Computed values

BeZnGe2As4 in I-42m
functional: Boltzmann equation in the hybrid HSE06
share of the lattice thermal conductivity that is tunnelling between modes in HSE06 at 300 K: 0.00 %
mean width of the phonons, as a share of their frequency, in HSE06 at 300 K: 0.4 %